{"formula": "RbLaS4", "sg": "P4/nbm", "xc": "r2SCAN meta-GGA", "lattice thermal conductivity along the a axis at 300 K from the Boltzmann transport equation with r2SCAN [W/mK]": 2.55, "lattice contribution to the thermal conductivity along b at 300 K (Boltzmann transport, r2SCAN meta-GGA) [W/mK]": 2.55, "c-axis phonon thermal conductivity κ_ph at T = 300 K (Boltzmann transport equation, r²SCAN meta-GGA) [W/mK]": 1.21, "phonon mean free path at 50% cumulative lattice thermal conductivity at 300 K (BTE, r2SCAN) [nm]": 19.9, "isotopically pure average lattice thermal conductivity at 300 K (r2SCAN, BTE) [W/mK]": 2.11, "proportion of heat-carrying phonon scattering due to four-phonon interactions in an r2SCAN BTE calculation at 300 K [%]": 8.9}
{"formula": "hexagonal Fe2Ta", "sg": "P63/mmc", "xc": "GGA-PBE", "ΔH_f [eV per atom]": -0.22, "experiment": "formation enthalpy = -57.8 kJ/mol, or -0.2 eV/atom"}
{"formula": "Mg6TiO8", "sg": "Fm-3m", "case": "at 600 K", "xc": "r2SCAN meta-GGA", "frequency at 50% cumulative lattice thermal conductivity [cm⁻¹]": 115, "frequency at 90% cumulative lattice thermal conductivity [cm⁻¹]": 347}
{"formula": "cubic CsF3Fe", "sg": "Pm-3m", "case": "neutral H_i center, relative to the pure elements, supercell of 35 atoms", "xc": "GGA-PBEsol", "energy of formation [eV]": 3.12}